compound  symmetry  case  theory  remark  result
La5Ru3Ga2  No. 199  In-on-Ga substitution, 1 of 8 replaced  HSE06  -  calculated ε(lowest unoccupied) − ε(highest occupied) 0.000 eV
amorphous 77.3SiO2-22.7Ta2O5 (mol%)  -  -  a learned potential  -  ρ_mass 3.945 g/cm³; atom density 63.287 atoms/nm³; average coordination number of the cations 4.446
Ag3Cl2F  No. 139  -  r2SCAN  -  B0 51 GPa
ScFe3Rh4  P4/mmm  -  r2SCAN  -  second-order elastic constant C11 310 GPa; second-order elastic constant C12 119 GPa; second-order elastic constant C13 150 GPa; second-order elastic constant C33 267 GPa; second-order elastic constant C44 85.7 GPa; second-order elastic constant C66 67.3 GPa
Y8RuCu2  C2/m  -  MACE-MPA-0 (machine-learned potential)  without LO-TO splitting  highest optical phonon frequency at Γ 170 cm⁻¹
Sc3SiSe  P21/m  (001) surface, 15.1 Å film  HSE12  doubtful: it includes the strain energy of another functional's geometry  surface formation energy 0.8 J m-2
ScTiAu4Al2  No. 123  -  r2SCAN  -  B0 142 GPa
BaRhGa2  Cmcm  -  r2SCAN  -  R at λ = 450 nm 39 %; R at λ = 550 nm 49 %; R at λ = 633 nm 57 %; R at λ = 650 nm 60 %
La3Rh2CuIn3  No. 189  -  r2SCAN  -  unscreened intraband plasma energy 3.55 eV; minimum Drude plasma frequency over polarization directions 2.52 eV; first (lowest) plasmon energy 12.20 eV; quasi-static Q_LSPR (−ε1/ε2) at 633 nm 0.13; total solar absorptance of an opaque surface 41 %; fraction of daylight transmitted by a 10-nm-thick film 24 %
Mg2RhAl3  No. 194  -  LDA  -  DOS near EF (about ±0.4 eV) 0.378 states/eV per atom
CsKTi2Br8  P-1  -  HSE06  -  calculated band gap Eg 2.4 eV
Sc4PdAu2Zn  No. 166  -  r2SCAN  -  spectral extent of optical hyperbolicity 0.00 eV; average imaginary part of the interband relative permittivity (800–2500 nm) 26